formula, space group, system, theory, heat-carrier mean free path (median) [nm], median vg (heat carriers) [km s⁻¹], median τ of heat-carrying phonons [ps]
AgAlS2, Pna21, temperature: 300 K, DFT (r2SCAN), 14, 1.8, 9.4
RbBa4Sb3O, I4/mcm, temperature: 600 K, r2SCAN+rVV10, 9.2, 1.7, 5.6
PbTe2, Pa-3, at 300 K, r2SCAN+rVV10, 1.7, 0.99, 1.6
Sr4SiP4, P42/nmc, temperature: 600 K, r2SCAN+rVV10, 41, 2.8, 13